First-principles data

Formula & Symmetry & Method & C_abs/V of a small sphere in water (400–700 nm) [μm²/μm³] & C_abs/V of a small sphere in water (700–1350 nm) [μm²/μm³] \\
\hline
HfZr3BN3 & Pm-3m & r²SCAN & 26 & 8.8 \\
ZrMn2C2 & P-3m1 & r²SCAN & 17 & 5.7 \\
NiRh₂Zn₄ & I4/mmm, no. 139 & r²SCAN & 22 & 4.1 \\
Sr3Ni4In2 & C2/m & r²SCAN & 25 & 6.8 \\
Hf₄GaC₂P & P-6m2, no. 187 & r²SCAN & 15 & 5.4 \\
barium nitride & P-3m1, no. 164 & r2SCAN+rVV10 & 17 & 10 \\
TaNiIrPt & I-4m2, no. 119 & r²SCAN & 8.0 & 5.4 \\
Sc₃NbRh₄ & P4/mmm, no. 123 & r²SCAN & 18 & 5.0 \\
Mg₅Rh₂ & Ibam, no. 72 & r²SCAN & 21 & 4.2 \\
Sr₂Cu₄ZnSi₃ & P-4m2, no. 115 & r²SCAN & 28 & 5.8 \\
La₄IrIn₃ & P4/mmm, no. 123 & r²SCAN & 18 & 5.8 \\
Mg₄RhPdGe₂ & P-6m2, no. 187 & r²SCAN & 17 & 5.2 \\
Ba₂SrAg₂ & P4/mbm, no. 127 & r²SCAN & 38 & 6.8 \\
Ni₁₀GeB₃ & Fm-3m, no. 225 & r²SCAN & 15 & 4.7 \\
Hf2Ir3Pt3 & Pmmm & r²SCAN & 7.6 & 4.8 \\
ZrV₅Mo₆ & Immm, no. 71 & r²SCAN & 10 & 3.9 \\